Simulation summary

1. Fe4Nb5Pd2Ti in I4/mmm: DFT-PBEsol unit-cell volume 340.9 Å³, number of formula units Z 2
2. Hg2NaSr in Amm2: DFT-r2SCAN conventional cell volume (Z = 2) 246.6 Å³
3. K8Mo3Ni2O16 in P1: r2SCAN+U unit-cell volume (Z = 1) 552.5 Å³, volume per atom 19.05 Å³
4. O6TbVZr in P2/c: DFT-r2SCAN unit cell volume (72 atoms) 865.4 Å³
5. Li2SnBr4Cl2 in I4/mmm: AM05 volume of the unit cell (18 atoms) 543.3 Å³
6. F6PtZr in R-3: SevenNet-0 (machine-learned potential) (remark: doubtful: it relaxed to a cell whose proportions differ from the given one's by over 8%) cell volume (hexagonal axes, 24 atoms) 382.8 Å³
7. AgAuBiCl6Tl in R3: AM05 conventional cell volume (hexagonal axes) 880.7 Å³, number of atoms in the cell 30
8. AlIn5N6 in P-4m2: DFT-PBEsol volume of the conventional unit cell (Z = 1) 174.4 Å³
9. InRh2Ta2 in I4/mmm: DFT-r2SCAN unit cell volume (10 atoms) 168.7 Å³
10. AsBr2ClSr3 in P4/mmm: DFT-PBEsol unit cell volume (7 atoms) 230.9 Å³
11. CsHfO5Ta in P2_1/m: DFT-r2SCAN unit cell volume 279.0 Å³, number of atoms in the cell 16
12. BeCd3S4 in I-42m: r2SCAN+SOC cell volume 352.6 Å³, number of formula units Z 2, volume per atom 22.04 Å³